First-principles data

PBE+U run on manganese chromium gallium oxide Mn2CrGaO5 [P6_3/mmc, No. 194] (remark: another spin order may be lower) finished: magnetic moment per formula unit = 13.00 μB
r2SCAN run on TiPtBe2 [Fm-3m] finished: total magnetic moment = 0.00 μB/formula unit
PBE+U run on sodium iron gallium fluoride Na2FeGaF7 [Imma, No. 74] finished: magnetic moment = 0.00 μB per formula unit
r2SCAN+rVV10 run on In3Si4S3 [P-3m1, No. 164] finished: net magnetic moment per f.u. = 0.00 μB
PBE run on Cu2MnSnS4 [Fmm2] (remark: another spin order may be lower) finished: total magnetization = 4.89 μB per formula unit
r2SCAN run on LiCa2ScO4 [C2] finished: magnetic moment = 0.00 μB/formula unit
PBEsol run on Rb3PdNb4(PO4)8 [P1, No. 1] (remark: the magnetic order is undecided) finished: total spin moment = 1.00 μB/formula unit
PBE+U run on barium yttrium cobalt oxide Ba4Y2Co6O13 [Fmmm, No. 69] finished: net magnetic moment = 0.00 μB/formula unit
r2SCAN+U run on FeAl5B3As8O32(AsO4) [C2, No. 5] (remark: the magnetic order is undecided) finished: magnetic moment per formula unit = 5.00 μB
r2SCAN run on Sr2FeAsO6 [Fm-3m, No. 225] finished: total magnetic moment = 0.00 μB/formula unit
PBEsol+SOC run on Ta2FeCoPt4 [Cmmm] (remark: another spin order may be lower) finished: total magnetic moment per formula unit = 3.37 μB
r2SCAN run on VTeSe [P2/m, No. 10] (remark: another spin order may be lower) finished: net magnetic moment = 1.21 μB/formula unit
DD-r2SCANH run on nickel tin fluoride NiSnF6 [R-3, No. 148] (remark: other calculations of this phase find no net moment) finished: total magnetic moment per formula unit = 2.0 μB
r2SCAN run on chalcopyrite NaPN2 [I-42d] finished: magnetic moment per formula unit = 0.00 μB
r2SCAN+U run on thallium iron fluoride TlFeF3 [Cmmm, No. 65] finished: magnetic moment = 0.00 μB per formula unit
r2SCAN run on GaGe2Si4As [I-42m] finished: total magnetic moment = 0.00 μB/formula unit
r2SCAN run on Ba2NpO3N [Immm, No. 71] finished: magnetic moment = 0.00 μB per formula unit
PBE run on FeCu2 [Fm-3m] (remark: another spin order may be lower) finished: magnetic moment = 2.91 μB per formula unit
r2SCAN run on Sc12Co6Bi intermetallic [Im-3, No. 204] (remark: the magnetic order is undecided) finished: total magnetic moment per formula unit = 0.00 μB
r2SCAN+rVV10 run on potassium zinc arsenide KZnAs [P-6m2, No. 187] finished: net magnetic moment per f.u. = 0.00 μB
r2SCAN run on barium ruthenium oxide Ba6Ru3O14 [P3, No. 143] finished: total magnetization = 0.00 μB per formula unit
r2SCAN run on Mg2CdV2O8 [P21/c] finished: total magnetic moment per formula unit = 0.00 μB
r2SCAN run on Ta4CN3 [P-6m2, No. 187] finished: magnetic moment per formula unit = 0.00 μB
PBEsol run on ScNb2GeC [Cmcm] finished: magnetic moment per formula unit = 0.00 μB
r2SCAN run on Ti3V3Ga2 intermetallic [Pmm2, No. 25] finished: net magnetic moment per f.u. = 0.00 μB
r2SCAN run on Mn2InW3Se8 [Cm] (remark: the magnetic order is undecided) finished: total spin moment per formula unit = 1.00 μB
PBE run on cesium hafnium telluride Cs2HfTe3 [C2/m, No. 12] finished: total spin moment per formula unit = 0.00 μB
r2SCAN run on Co2RhIr [I-4m2] finished: total magnetic moment per formula unit = 4.25 μB
r2SCAN+rVV10 run on indium aluminum telluride InAlTe2 [I4/mcm, No. 140] finished: total spin moment = 0.00 μB per formula unit
PBEsol run on Li2SrNiCuN2 [I-4m2] finished: magnetic moment per formula unit = 0.00 μB
r2SCAN run on Sr8Hf3Ge5O24 [I4_1/a, No. 88] finished: magnetic moment = 0.00 μB/formula unit
r2SCAN run on Cu3Ge (copper germanide) [Pm-3m, No. 221] finished: net moment = 0.00 μB/formula unit